Calculated properties

r2SCAN meta-GGA gives Ti in an interstitial position (Ti<sub>i</sub>) in amorphous La–Al–O (20 at.% La, 20 at.% Al and 60 at.% O) (site average, Fermi energy at the valence-band edge, ω-Ti reference) (remark: the same calculation in HSE06 failed its lab check; a learned potential made the glass) a formation energy in charge state +4 of -9.61 eV, a formation energy in charge state +3 of -7.52 eV, a formation energy in charge state +2 of -4.48 eV, a formation energy in charge state +1 of -1.13 eV and a formation energy in charge state 0 of 2.52 eV.